Computed values

According to r2SCAN with HSE06 band edges, a Sr vacancy defect (VSr) in strontium zirconium oxide (Sr2Zr7O16) in R-3 (remark: further charges may be stable) has a zero-phonon line (ZPL) for electron capture at q = +1 of 4.33 eV, a lattice relaxation energy for electron capture by the +1 charge state of 1.50 eV, an average phonon energy for electron capture in charge state +1 of 74 meV, a lower-bound estimate of the Huang–Rhys parameter S for electron trapping in charge state +1 of 20.3, a classical nonradiative multiphonon (NMP) barrier for electron capture in charge state +1 of 1.33 eV and a free-to-bound emission peak (radiative electron capture, initial q = +1) of 2.83 eV.
At the r2SCAN with HSE06 band edges level, a native Ti interstitial (Ti_i) in SrTiO3 (strontium titanate) in Imma (remark: further charges may be stable; By its imaginary polar vibration the perfect crystal would distort at 0 K, and these numbers are for the undistorted form) shows a ZPL (h⁺ capture at q = +3) of 2.64 eV, a relaxation energy for hole capture in charge state +3 of 0.68 eV, a mean phonon energy ħω for hole capture at q = +3 of 61 meV, a lower bound on the electron–phonon coupling strength (Huang–Rhys S) for hole capture at defect charge +3 of 11.3, a classical nonradiative hole-trapping barrier (defect charge +3 before capture) of 1.39 eV and an E_em (radiative h⁺ capture, initial charge +3) of 1.95 eV.
At the r2SCAN with HSE06 band edges level, O on Si's site in Ca3SiO in Imma (remark: further charges may be stable) shows a ZPL (h⁺ capture at q = 0) of 0.33 eV, a relaxation energy for hole capture in charge state 0 of 0.28 eV, a mean phonon energy ħω for hole capture at q = 0 of 37 meV, a lower bound on the electron–phonon coupling strength (Huang–Rhys S) for hole capture at defect charge 0 of 7.6 and a classical nonradiative hole-trapping barrier (defect charge 0 before capture) of 0.00 eV.
At the r2SCAN with HSE06 band edges level, H at an interstitial site (H_i) in silver magnesium gallium sulfide (AgMg2GaS4) in I-42m shows a ZPL (h⁺ capture at q = -1) of 1.81 eV and a classical nonradiative hole-trapping barrier (defect charge -1 before capture) of 0.15 eV.
At the r2SCAN with HSE06 band edges level, F on O's site in MgO2 in Pa-3 (remark: further charges may be stable) shows a zero-phonon line (ZPL) for electron capture at q = 0 of 3.70 eV, a lattice relaxation energy for electron capture by the 0 charge state of 1.49 eV, an average phonon energy for electron capture in charge state 0 of 57 meV, a lower-bound estimate of the Huang–Rhys parameter S for electron trapping in charge state 0 of 26.4 and a free-to-bound emission peak (radiative electron capture, initial q = 0) of 2.21 eV.
At the r2SCAN with HSE06 band edges level, a native Er interstitial (Er_i) in erbium copper sulfide (ErCuS2) in Pnma shows a ZPL (h⁺ capture at q = +2) of 1.71 eV, a relaxation energy for hole capture in charge state +2 of 0.36 eV, a mean phonon energy ħω for hole capture at q = +2 of 22 meV, a lower bound on the electron–phonon coupling strength (Huang–Rhys S) for hole capture at defect charge +2 of 16.3, a classical nonradiative hole-trapping barrier (defect charge +2 before capture) of 1.25 eV and an E_em (radiative h⁺ capture, initial charge +2) of 1.35 eV.
At the r2SCAN+rVV10 with HSE06 band edges level, a Se-on-W antisite (SeW) in tungsten molybdenum selenide (WMoSe4) in P-6m2 (remark: further charges may be stable) shows a ZPL (h⁺ capture at q = -1) of 0.88 eV, a relaxation energy for hole capture in charge state -1 of 0.03 eV, an E_em (radiative h⁺ capture, initial charge -1) of 0.86 eV and a spectral width of the emission at T = 300 K (h⁺ capture, initial q = -1) of 0.09 eV.
At the r2SCAN+rVV10 with HSE06 band edges level, Si on Cu's site in stannite Cu2HgSiTe4 in I-42m shows a zero-phonon line (ZPL) for electron capture at q = +3 of 0.56 eV, a lattice relaxation energy for electron capture by the +3 charge state of 0.24 eV, an average phonon energy for electron capture in charge state +3 of 19 meV, a lower-bound estimate of the Huang–Rhys parameter S for electron trapping in charge state +3 of 12.6, a classical nonradiative multiphonon (NMP) barrier for electron capture in charge state +3 of 0.11 eV and a free-to-bound emission peak (radiative electron capture, initial q = +3) of 0.33 eV.
At the HSE06 level, Zr on Lu's site in Ba3Lu4O9 in R3 (site 3a at 0 0 0.3) (remark: further charges may be stable) shows a ZPL (h⁺ capture at q = 0) of 4.52 eV, a relaxation energy for hole capture in charge state 0 of 0.73 eV, a mean phonon energy ħω for hole capture at q = 0 of 44 meV, a lower bound on the electron–phonon coupling strength (Huang–Rhys S) for hole capture at defect charge 0 of 16.8, a classical nonradiative hole-trapping barrier (defect charge 0 before capture) of 4.89 eV and an E_em (radiative h⁺ capture, initial charge 0) of 3.79 eV.
According to r2SCAN with HSE06 band edges, vanadium incorporated on the Zn sublattice in Ba3SrZn2W2O12 in R3m (site 3a at 0 0 0.12) (remark: further charges may be stable) has a ZPL (h⁺ capture at q = +2) of 2.71 eV, a relaxation energy for hole capture in charge state +2 of 1.20 eV, a mean phonon energy ħω for hole capture at q = +2 of 71 meV, a lower bound on the electron–phonon coupling strength (Huang–Rhys S) for hole capture at defect charge +2 of 17.0, a classical nonradiative hole-trapping barrier (defect charge +2 before capture) of 0.47 eV and an E_em (radiative h⁺ capture, initial charge +2) of 1.50 eV.
According to r2SCAN with HSE06 band edges, O vacancy in scheelite-type BaWO4 in I41/a (remark: further charges may be stable) has a ZPL (h⁺ capture at q = 0) of 3.40 eV, a relaxation energy for hole capture in charge state 0 of 1.02 eV, a mean phonon energy ħω for hole capture at q = 0 of 39 meV, a classical nonradiative hole-trapping barrier (defect charge 0 before capture) of 1.39 eV, an E_em (radiative h⁺ capture, initial charge 0) of 2.38 eV and a spectral width of the emission at T = 300 K (h⁺ capture, initial q = 0) of 0.59 eV.
At the r2SCAN with HSE06 band edges level, a native O interstitial (O_i) in orthorhombic arsenic pentoxide (remark: further charges may be stable) shows a ZPL (h⁺ capture at q = -1) of 3.00 eV and a relaxation energy for hole capture in charge state -1 of 2.65 eV.